DFT results

With r²SCAN, we obtain for Mg3Cu8GdSbSi4Te3Se12 [Pm, #6] a volume of the unit cell of 747.2 Å³ and a number of atoms in the cell of 32. Calculations on Al8LaK [C2/m, #12] with GGA-PBE yield a unit-cell volume (20 atoms) of 443.8 Å³. With r²SCAN, we obtain for ordered PbSe0.75Te0.25 [R3m, #160] a volume of the unit cell (hexagonal axes, 24 atoms) of 958.7 Å³. With r²SCAN+rVV10, we obtain for Mo3Hg2I7Br [P-1, #2] a unit cell volume (Z = 2) of 906.4 Å³. Calculations on CuRhNd2 [P2_1/m, #11] with r²SCAN yield a volume of the conventional unit cell of 185.3 Å³, a number of atoms in the cell of 8 and a volume per atom of 23.16 Å³. With r²SCAN, we obtain for LuScO3 [Pnma] a volume of the conventional unit cell of 238.0 Å³ and a number of formula units Z of 4. With BLYP, we obtain for Ga5As4Sb [I-4m2, #119] a unit cell volume of 536.2 Å³, a number of formula units Z of 2 and a volume per atom of 26.81 Å³. Calculations on GaAlIn2Pt12 [I4/mmm, #139] with GGA-PBEsol yield a unit-cell volume of 488.8 Å³ and a number of formula units Z of 2. Calculations on Zn4CdMgO6 [Cmmm, #65] with MACE-MPA-0 (machine-learned potential) yield a unit cell volume (24 atoms) of 258.3 Å³. With vdW-DF3-opt2, we obtain for Ba3SbTe [P3m1, #156] a unit cell volume (Z = 1) of 258.4 Å³. Calculations on AgTaHf [P4/nmm, #129] with BLYP yield a unit cell volume (Z = 2) of 119.3 Å³. With PET-MAD-S 1.6 (machine-learned potential), we obtain for Pt2ScLa [P4/mmm, #123] a cell volume (4 atoms) of 82.60 Å³.